Calculated properties

According to r2SCAN, TlScO3 (R3c) has a total spin moment of 0.00 μB per formula unit.
At the r2SCAN level, NaZn2O2 (I4/mmm) shows a total spin moment of 0.00 μB per formula unit.